Calculated properties

Q: What does MACE-MPA-0 (machine-learned potential) give for AlB2-type TiB2 in P6/mmm?
A: The cell volume is 25.64 Å³ and the number of formula units Z is 1.

Task: estimate the optB86b-vdW result for palladium ditelluride in No. 164.
Answer: cell volume 73.95 Å³ and number of atoms in the cell 3

Task: estimate the DFT (PBEsol) result for K$_{4}$BeAsP in No. 160.
Answer: conventional cell volume (hexagonal axes, Z = 3) 681.6 Å³ and volume per atom 32.46 Å³

Task: estimate the r2SCANh result for TiSn$_{2}$O$_{4}$ (titanium tin oxide) in No. 135.
Answer: cell volume V 428.4 Å³ and number of atoms in the cell 28

Task: estimate the rev-vdW-DF2 result for orthorhombic germanium telluride.
Answer: conventional cell volume 216.1 Å³ and number of formula units Z 4

Q: What does PBE+D3(BJ) give for NbSnPtS$_{6}$ (niobium tin platinum sulfide) in No. 8?
A: The cell volume is 357.5 Å³ and the number of formula units Z is 2.

Q: What does DFT (PBE) give for Fe$_{3}$Pd$_{2}$BiAs (iron palladium bismuth arsenide) in No. 227?
A: The conventional cell volume is 1821 Å³, the number of atoms in the cell is 112 and the volume per atom is 16.26 Å³.

Task: estimate the EAM (force field) result for CoPt intermetallic in No. 51 (remark: not the ground state).
Answer: unit-cell volume (Z = 2) 50.87 Å³ and volume per atom 12.72 Å³

Task: estimate the DFT (PBEsol) result for Sc$_{5}$Mo$_{4}$Ru$_{6}$ intermetallic in No. 139.
Answer: conventional cell volume (Z = 2) 468.0 Å³

Q: What does r2SCANh give for HfTi2N4 in Cmcm?
A: The unit cell volume is 286.2 Å³ and the number of atoms in the cell is 28.

Task: estimate the DFT (PBEsol) result for WTeO$_{6}$ in No. 65.
Answer: cell volume V (48 atoms) 701.4 Å³ and volume per atom 14.61 Å³

Task: estimate the r2SCAN+rVV10 result for Rb$_{2}$SnTe$_{3}$ (rubidium tin telluride) in No. 2.
Answer: unit cell volume 509.8 Å³, number of formula units Z 2 and volume per atom 42.48 Å³

Task: estimate the r2SCAN meta-GGA result for Y$_{2}$Mn$_{2}$B$_{7}$C in No. 26.
Answer: unit cell volume (Z = 2) 229.9 Å³ and volume per atom 9.580 Å³

Q: What does PET-OMAD-S (machine-learned potential) give for GePb8C3 in P3m1?
A: The unit cell volume (12 atoms) is 302.7 Å³.

Q: What does PET-OMat-S (machine-learned potential) give for La$_{3}$TeS$_{2}$ in No. 164?
A: The unit-cell volume (6 atoms) is 168.4 Å³.

Q: What does HSE06 hybrid DFT give for hexagonal perovskite Ba$_{5}$Ta$_{4}$O$_{15}$?
A: The unit cell volume is 344.4 Å³, the number of atoms in the cell is 24 and the volume per atom is 14.35 Å³.

Q: What does PET-OMat-S (machine-learned potential) give for MgSnO$_{2}$ (magnesium tin oxide) in No. 156?
A: The cell volume is 64.04 Å³, the number of formula units Z is 1 and the volume per atom is 16.01 Å³.

Q: What does DFT (PBEsol) give for HfTaGaC (hafnium tantalum gallium carbide) in No. 164?
A: The conventional cell volume is 119.2 Å³ and the number of atoms in the cell is 8.

Q: What does PET-OMat-S (machine-learned potential) give for Nb$_{7}$Mn$_{6}$ intermetallic in No. 166?
A: The unit cell volume (hexagonal axes, 39 atoms) is 585.0 Å³ and the volume per atom is 15.00 Å³.

Q: What does DFT-LDA give for rhombohedral barium titanate?
A: The unit cell volume (hexagonal axes) is 185.9 Å³ and the number of formula units Z is 3.

Task: estimate the B3LYP result for K$_{2}$Sn$_{2}$S$_{5}$ (potassium tin sulfide) in No. 15.
Answer: cell volume (36 atoms) 1036 Å³ and volume per atom 28.78 Å³

Task: estimate the DFT (PBEsol) result for Na in Im-3m (remark: doubtful).
Answer: volume of the unit cell (2 atoms) 72.55 Å³

Q: What does HSE06 hybrid DFT give for Pt$_{2}$Cl$_{5}$F$_{3}$ in No. 8?
A: The conventional cell volume (20 atoms) is 397.2 Å³ and the volume per atom is 19.86 Å³.

Q: What does DFT (PBE) give for Lu$_{2}$FeGa$_{3}$ intermetallic in No. 194?
A: The conventional cell volume is 445.2 Å³ and the number of formula units Z is 4.

Task: estimate the DFT-LDA result for NbCoGe (niobium cobalt germanide) in No. 216.
Answer: unit cell volume (Z = 4) 175.6 Å³

Q: What does r2SCAN meta-GGA give for FeNi intermetallic in No. 129?
A: The cell volume is 44.72 Å³, the number of formula units Z is 2 and the volume per atom is 11.18 Å³.

Q: What does HSE06+D3 give for BiCu$_{3}$O$_{2}$(SeO$_{3}$)$_{2}$Cl in No. 59?
A: The unit cell volume (Z = 2) is 432.9 Å³ and the volume per atom is 14.43 Å³.

Q: What does PET-OMat-S (machine-learned potential) give for Al$_{3}$BP$_{3}$As in No. 25?
A: The cell volume is 304.2 Å³, the number of formula units Z is 2 and the volume per atom is 19.01 Å³.

Q: What does r2SCAN meta-GGA give for TiP-type HfAs?
A: The unit cell volume is 157.8 Å³ and the number of atoms in the cell is 8.

Q: What does r2SCAN meta-GGA give for lithium calcium germanate in No. 121?
A: The unit cell volume (16 atoms) is 172.8 Å³ and the volume per atom is 10.80 Å³.

Q: What does DFT-LDA give for SrZnO2 in Pnma?
A: The volume of the conventional unit cell is 201.5 Å³ and the number of formula units Z is 4.

Task: estimate the r2SCAN meta-GGA result for AgBC4N4 in P-43m.
Answer: cell volume (Z = 1) 189.4 Å³ and volume per atom 18.94 Å³